## Cs2InAgCl6 double perovskite (space group Fm-3m)
PET-OMat-S (machine-learned potential) results
unit-cell volume (40 atoms): 1212 Å³
volume per atom: 30.30 Å³